DFT results

We ran r²SCAN+rVV10 on Ga2Se2S [Imm2] and found that its mean Ga on-site force constant is 170 N/m, its mean Se on-site force constant is 139 N/m and its mean S on-site force constant is 146 N/m.

We ran r2SCAN on Bi2CuPtO6 [P2_1/c] and found that its mean Bi on-site force constant is 178 N/m, its mean Cu on-site force constant is 178 N/m, its mean Pt on-site force constant is 632 N/m and its mean O on-site force constant is 175 N/m.

When AgGeTeO6 [C2/c] is calculated with r2SCAN, the mean Ag on-site force constant is 144 N/m, the mean Ge on-site force constant is 404 N/m, the mean Te on-site force constant is 707 N/m and the mean O on-site force constant is 248 N/m.

When Mg2SnS4 [Pnma] is calculated with r2SCAN, the mean Mg on-site force constant is 73 N/m, the mean Sn on-site force constant is 254 N/m and the mean S on-site force constant is 125 N/m.

When strontium metaniobate (SrNb2O6) [C2/m] is calculated with r2SCAN, the mean Sr on-site force constant is 111 N/m, the mean Nb on-site force constant is 573 N/m and the mean O on-site force constant is 227 N/m.

When CaMoSbO6 [C2/c] is calculated with r²SCAN+U, the mean Ca on-site force constant is 94 N/m, the mean Mo on-site force constant is 522 N/m, the mean Sb on-site force constant is 578 N/m and the mean O on-site force constant is 220 N/m.

When Cd4BeS5 [I-4] is calculated with r2SCAN, the mean Cd on-site force constant is 97 N/m, the mean Be on-site force constant is 112 N/m and the mean S on-site force constant is 136 N/m.

When BaVO3Cl [Pnma] is calculated with r2SCAN, the mean Ba on-site force constant is 78 N/m, the mean V on-site force constant is 638 N/m, the mean O on-site force constant is 241 N/m and the mean Cl on-site force constant is 58 N/m.